* Sr₂V₀.₅Fe₀.₅O₄ [I4/mmm, No. 139], substitutionally disordered alloy: r²SCAN+U mean nearest-neighbour V–O distance 1.90 Å, mean nearest-neighbour Fe–O distance 2.01 Å
* L12 FeNi₃ [Pm3̄m, No. 221]: r2SCAN single-axis rms displacement u_rms (Fe, 0 K) 0.039 Å, single-axis rms displacement u_rms (Ni, 0 K) 0.038 Å